With r2SCAN+rVV10, we obtain for MnSb2Se5 in P-1, no. 2 (remark: the magnetic order is undecided) a magnetic moment per formula unit of 3.00 μB.

With r2SCAN, we obtain for Zr2GaAl3 in P63/mmc, no. 194 a total spin moment per formula unit of 0.00 μB.

Calculations on Ba3Ge2S in Cmmm, no. 65 with r2SCAN yield a total spin moment of 0.00 μB per formula unit.

Calculations on W4Co3B2 in Cmmm, no. 65 with r2SCAN yield a net moment of 0.00 μB/formula unit.

Calculations on Fe3Si in Pm-3m, no. 221 with PBE yield a total magnetic moment of 6.21 μB/formula unit.

With r2SCAN, we obtain for FeB-type YNi a net moment of 0.00 μB/formula unit.

With PBE, we obtain for Nd2CuO4 in I4/mmm, no. 139 (remark: other calculations of this phase find no net moment) a total magnetic moment per formula unit of 5.96 μB.

With r2SCAN, we obtain for LaYPt2In in P42/mnm, no. 136 a net magnetic moment of 0.00 μB per formula unit.